Calculated properties

r²SCAN for the defects, against the other code's G0W0 band edges run on SrAg2GeSe4 [I222] finished: p-type pinning level above the G0W0 valence band edge = -0.81 eV, n-type dopability limit E_C − E_F (E_C from one-shot GW) = 0.57 eV